r²SCAN+U+rVV10 gives Fe2Cl3F (space group C2/m, no. 12) an in-plane electron mass of 42 m0, an electron density-of-states effective mass of 19 m0, a Nc at 300 K of 2.1e+21 per cm³, a CB1–CB2 separation within the CBM spin channel of 0.00 eV, an effective mass (holes) of 27 m0 and an in-plane effective mass of holes of 19 m0.

r²SCAN shifted to the HSE06 gap + SOC predicts that Tl2AgPaTe4 (space group P2/m, no. 10) has a refractive index extrapolated to infinite wavelength of 3.54, an optical permittivity ε_opt of 12.5, an index of refraction at 589 nm of 3.93, a zero-frequency electronic birefringence Δn(0) of 0.416, a double refraction for 589 nm light of 0.713 and an optical absorption edge at 1 μm⁻¹ (direct transitions only) of 0.94 eV.